Compound; Space group; Method; Remark; Result
ZnMnSi; P4/nmm; SevenNet-0 (machine-learned potential); not the ground state; "unit-cell volume 83.07 Å³; number of atoms in the cell 6"
HfFe6Al6; No. 12; r2SCAN; -; volume of the conventional unit cell (52 atoms) 712.4 Å³
CsCl-type HfRh; -; r2SCAN; -; "volume of the conventional unit cell 34.44 Å³; number of atoms in the cell 2"
YInAl2N4; P2/m; SevenNet-l3i5 (machine-learned potential); -; cell volume V (8 atoms) 88.85 Å³
defect chalcopyrite cadmium indium telluride; -; r2SCAN+rVV10; -; "unit cell volume 493.8 Å³; number of atoms in the cell 14; volume per atom 35.27 Å³"
ScRuSi; P-62m; PBEsol; -; "unit cell volume 135.5 Å³; number of atoms in the cell 9; volume per atom 15.05 Å³"
ZnB2S4; No. 82; r2SCAN; -; "unit-cell volume 219.7 Å³; number of atoms in the cell 14"
Ag2In2SnSb; No. 160; MACE-MPA-0 (machine-learned potential); -; "volume of the conventional unit cell (hexagonal axes) 472.6 Å³; number of formula units Z 3; volume per atom 26.26 Å³"
Pb3SSe2; No. 12; PBEsol; doubtful: it relaxed to a cell whose proportions differ from the given one's by over 8%; "unit cell volume 329.8 Å³; number of atoms in the cell 12"
Hg4N2ICl; No. 194; PET-OMat-S (machine-learned potential); -; unit cell volume (16 atoms) 460.4 Å³
Ti2MnRh2NiGa2; P-4m2; HSE12+SOC; -; "cell volume V 105.1 Å³; number of formula units Z 1"
NaSrSb; No. 62; HSE06+D3; -; "unit cell volume 355.2 Å³; number of atoms in the cell 12; volume per atom 29.60 Å³"
MgZn2O3; No. 8; SevenNet-l3i5 (machine-learned potential); -; unit cell volume (24 atoms) 296.3 Å³
Li5BiO5; No. 12; r2SCAN; -; unit cell volume (Z = 2) 231.2 Å³
Sc9Te2; No. 36; r2SCAN+rVV10; -; "unit cell volume 2087 Å³; number of formula units Z 8"
Li5AsSe; No. 123; r2SCAN; -; volume of the conventional unit cell (7 atoms) 111.5 Å³